{"formula": "h-boron nitride", "case": "Mg_{B}–Mg_{B} pair", "xc": "HSE06", "remark": "the host may rearrange around Mg_B–Mg_B(+1); Mg_B–Mg_B can rearrange into a lower defect", "charge-state transition level (1+/0) referenced to the VBM [eV]": 1.05, "charge-state transition level (1+/0) under the CBM [eV]": 4.50}
{"formula": "HZO", "sg": "Pc", "case": "Ta_{Hf}–F_{O} pair, ordered alloy", "xc": "HSE06", "remark": "F_O–Ta_Hf(-6) may not be converged; some electrons of F_O–Ta_Hf(-6) may be the host's own", "charge-state transition level (2−/6−) referenced to the VBM [eV]": 5.44, "charge-state transition level (2−/6−) under the CBM [eV]": 0.14}
{"formula": "CuCdAlTe3", "sg": "Cm", "case": "Te vacancy, site 2a at 0.83 0 0.61", "xc": "DD-RSH-CAM", "charge-state transition level (2+/0) referenced to the VBM [eV]": 0.28, "charge-state transition level (2+/0) under the CBM [eV]": 1.60, "charge-state transition level (0/1−) referenced to the VBM [eV]": 1.45, "charge-state transition level (0/1−) under the CBM [eV]": 0.43, "charge-state transition level (1−/2−) referenced to the VBM [eV]": 1.56, "charge-state transition level (1−/2−) under the CBM [eV]": 0.33}
{"formula": "AgScP2S6", "sg": "P-31c", "case": "Br on S's site", "xc": "r2SCAN+rVV10 with HSE06 band edges", "remark": "further charges may be stable", "charge-state transition level (1+/1−) referenced to the VBM [eV]": 1.57, "charge-state transition level (1+/1−) under the CBM [eV]": 1.39}
{"formula": "Sr2Zr3O8", "sg": "C2/m", "case": "Sr on Zr's site, site 4h at 0 0.26 0.5", "xc": "r2SCAN with HSE06 band edges", "charge-state transition level (3+/2+) referenced to the VBM [eV]": 0.48, "charge-state transition level (3+/2+) under the CBM [eV]": 5.03, "charge-state transition level (1−/2−) referenced to the VBM [eV]": 1.66, "charge-state transition level (1−/2−) under the CBM [eV]": 3.84}
{"formula": "Ca2TiO4", "sg": "Pnma", "case": "Nb_{Ti}", "xc": "DD-RSH-CAM", "charge-state transition level (1+/0) referenced to the VBM [eV]": 5.81, "charge-state transition level (1+/0) under the CBM [eV]": 1.84, "charge-state transition level (0/1−) referenced to the VBM [eV]": 7.23, "charge-state transition level (0/1−) under the CBM [eV]": 0.42}
{"formula": "SnB2O3F2", "sg": "P31m", "case": "Sb on Sn's site", "xc": "r2SCAN+rVV10 with HSE06 band edges", "remark": "further charges may be stable", "charge-state transition level (1+/0) referenced to the VBM [eV]": 3.51, "charge-state transition level (1+/0) under the CBM [eV]": 2.30, "charge-state transition level (0/3−) referenced to the VBM [eV]": 4.30, "charge-state transition level (0/3−) under the CBM [eV]": 1.50}
{"formula": "LiCaYBr6", "sg": "P-31c", "case": "Li_{Ca}", "xc": "r2SCAN+rVV10 with HSE06 band edges", "remark": "further charges may be stable", "charge-state transition level (0/1−) referenced to the VBM [eV]": 1.14, "charge-state transition level (0/1−) under the CBM [eV]": 4.08}
{"formula": "Na8GeAs4", "sg": "Fd-3m", "case": "Sb on Ge's site", "xc": "HSE06", "remark": "further charges may be stable", "charge-state transition level (1+/0) referenced to the VBM [eV]": 0.68, "charge-state transition level (1+/0) under the CBM [eV]": 0.02}
{"formula": "Ga2TeSe2", "sg": "I41md", "case": "F_{Te}", "xc": "HSE06", "charge-state transition level (1+/0) referenced to the VBM [eV]": 1.23, "charge-state transition level (1+/0) under the CBM [eV]": 1.29, "charge-state transition level (0/1−) referenced to the VBM [eV]": 1.34, "charge-state transition level (0/1−) under the CBM [eV]": 1.18}
{"formula": "TaTe4I", "sg": "P-1", "case": "Ta vacancy", "xc": "r2SCAN+rVV10 with HSE06 band edges", "remark": "further charges may be stable", "charge-state transition level (3+/1+) referenced to the VBM [eV]": 0.15, "charge-state transition level (3+/1+) under the CBM [eV]": 0.53}
{"formula": "a-La2Si2O7", "case": "electrons trapped by the film itself, averaged over sites", "xc": "r2SCAN", "remark": "the same calculation in HSE06 failed its lab check; a learned potential made the glass", "charge-state transition level (0/1−) referenced to the VBM [eV]": 4.26, "charge-state transition level (1−/2−) referenced to the VBM [eV]": 4.36, "charge-state transition level (0/2−) referenced to the VBM [eV]": 4.31}